Calculated properties

* Tl2BaNb2O7 in C2/m, No. 12: r2SCAN+rVV10 Nb 4d electron count per atom (filled states) 2.6, occupied Nb 4d band center relative to the valence band maximum -4.06 eV, O 2p electron count per atom (filled states) 4.9, occupied O 2p band center relative to the valence band maximum -2.59 eV
* Ba2MnZrS6 in P21/c: r2SCAN mass density 4.41 g/cm³
* Sn3(P2O7)2 in P2_1/c, No. 14, 300 K: r2SCAN lattice thermal conductivity (kL) 1.5 W m⁻¹ K⁻¹, isotopically pure lattice thermal conductivity 1.5 W m⁻¹ K⁻¹, lattice thermal conductivity at a crystallite size of 100 nm 1.1 W m⁻¹ K⁻¹, thermal diffusivity due to phonons 0.78 mm²/s, ρc_v 1.88 MJ/(m³ K), Cv-weighted anharmonic phonon linewidth as % of frequency 2.6
* Au5Sn in R32, -3% biaxial strain in the (0001) plane: HSE06 (remark: doubtful: the k-mesh, or the interpolation on it, may be too coarse) electronic DOS in a window of about ±0.2 eV centered on the Fermi energy 0.195 states/eV per atom, strain energy 21.61 meV per atom